Crystal; Symmetry; Case; Theory; Remark; Result
tetragonal Pd5Au2Cu; I4/mmm; ε = +2.25% along [100], all other strain components zero; EAM (force field); -; "energy relative to the unstrained cell 5.276 meV/atom; uniaxial stress, positive in tension 4.823 GPa"
rhombohedral ordered ZnS0.75Te0.25; R3m; -1.5% uniaxial strain parallel to [0001]; DFT (PBEsol); -; "energy relative to the unstrained cell 1.638 meV/atom; uniaxial stress, positive in tension -1.639 GPa"
Mo; Im-3m; +1.6% biaxial strain in the (111) plane; DFT (PBEsol); doubtful; energy relative to the unstrained cell 11.09 meV/atom
cubic ordered Si0.5Sn0.5; F-43m; (111) in-plane biaxial strain of +1.5%; PET-OMat-S (machine-learned potential); -; "energy relative to the unstrained cell 4.811 meV/atom; mean in-plane stress, positive in tension 1.748 GPa"
rhombohedral Ga7P4Sb3; R3m; (11-20) in-plane biaxial strain of +0.75%; PET-OMat-S (machine-learned potential); -; "energy relative to the unstrained cell 1.036 meV/atom; mean in-plane stress, positive in tension 0.901 GPa"
trigonal BeZnTe2; P3m1; biaxially strained by -2.25% in the (0001) plane, cell otherwise fixed; PET-OMat-S (machine-learned potential); -; "energy relative to the unstrained cell 10.27 meV/atom; mean in-plane stress, positive in tension -2.938 GPa"
tetragonal CaRhNiSi2; I-4m2; +2.4% uniaxial strain parallel to [110]; SevenNet-l3i5 (machine-learned potential); -; "energy relative to the unstrained cell 2.964 meV/atom; uniaxial stress, positive in tension 2.304 GPa"
trigonal MgZn2SeTe2; P3m1; ε = +3.6% along [0001], all other strain components zero; revTPSS; -; "energy relative to the unstrained cell 7.236 meV/atom; uniaxial stress, positive in tension 2.941 GPa"
chalcopyrite-type CuPN2; -; (110) in-plane biaxial strain of -2.4%; DFT (r2SCAN); -; "energy relative to the unstrained cell 15.17 meV/atom; mean in-plane stress, positive in tension -10.78 GPa"
rhombohedral Al4PAsSb2; R3m; strained +3.6% in shear between [1-100] and [11-20]; optB86b-vdW; -; "energy relative to the unstrained cell 3.835 meV/atom; shear stress 1.327 GPa"
monoclinic ordered Sn0.25Si0.75O2; C2; biaxially strained by +4.5% in the (001) plane, cell otherwise fixed; rigid-ion Morse (force field); doubtful: the cells may differ in a second way, such as a distortion that only some of them made, so their differences needn't come from the stated change; energy relative to the unstrained cell 5.787 meV/atom
Ga4Al2PSb5; R3; -1.5% biaxial strain in the (10-10) plane; DFT (r2SCAN); -; "energy relative to the unstrained cell 5.089 meV/atom; mean in-plane stress, positive in tension -1.950 GPa"
hexagonal TiSiC2; P63mc; +0.75% uniaxial strain parallel to [11-20]; DFT (r2SCAN); -; "energy relative to the unstrained cell 0.604 meV/atom; uniaxial stress, positive in tension 2.259 GPa"
tetragonal In2Ga3As4Sb; I-4m2; -1% uniaxial strain parallel to [100]; PET-OMAD-S (machine-learned potential); -; "energy relative to the unstrained cell 0.549 meV/atom; uniaxial stress, positive in tension -0.695 GPa"
monoclinic niobium diphosphide; C2/m; (001) in-plane biaxial strain of -1%; DFT (PBEsol); -; "energy relative to the unstrained cell 3.138 meV/atom; mean in-plane stress, positive in tension -3.123 GPa"
triclinic Cu2ZnSnSSe3; P1; ε = -1.5% along [001], all other strain components zero; DFT (r2SCAN); -; "energy relative to the unstrained cell 1.848 meV/atom; uniaxial stress, positive in tension -1.699 GPa"
cubic MnFe2Si; Fm-3m; (110) in-plane biaxial strain of -0.8%; hybrid DFT (HSE06); doubtful; "energy relative to the unstrained cell -83.08 meV/atom; mean in-plane stress, positive in tension -1.635 GPa"
anti-ReO3 copper(I) nitride; -; +3% uniaxial strain parallel to [111]; MACE-MPA-0 (machine-learned potential); -; "energy relative to the unstrained cell 2.447 meV/atom; uniaxial stress, positive in tension 1.962 GPa"
CuHg2InSe4; I-4; +1% biaxial strain in the (001) plane; BEEF-vdW; -; "energy relative to the unstrained cell 0.652 meV/atom; mean in-plane stress, positive in tension 0.387 GPa"
cooperite (platinum(II) sulfide); -; biaxially strained by -2.4% in the (110) plane, cell otherwise fixed; GFN1-xTB (tight binding); doubtful: it relaxed to a cell whose proportions differ from the given one's by over 8%; "energy relative to the unstrained cell 23.12 meV/atom; mean in-plane stress, positive in tension -8.779 GPa"
orthorhombic BaCaZnBi2; Cmc21; (001) in-plane biaxial strain of +1%; PET-OMAD-S+D3(BJ) (machine-learned potential); -; "energy relative to the unstrained cell 2.190 meV/atom; mean in-plane stress, positive in tension 1.110 GPa"
tetragonal Rb5AuI4; I4/mmm; (001) in-plane biaxial strain of +1.5%; DFT (PBEsol); -; "energy relative to the unstrained cell 1.828 meV/atom; mean in-plane stress, positive in tension 0.395 GPa"
orthorhombic Mg6CuGa; Amm2; strained +0.75% in shear between [100] and [010]; DFT (PBEsol); -; "energy relative to the unstrained cell 0.051 meV/atom; shear stress 0.157 GPa"
HgZn4SSe4; R3m; -1% biaxial strain in the (10-10) plane; MACE-MPA-0 (machine-learned potential); -; "energy relative to the unstrained cell 1.475 meV/atom; mean in-plane stress, positive in tension -0.978 GPa"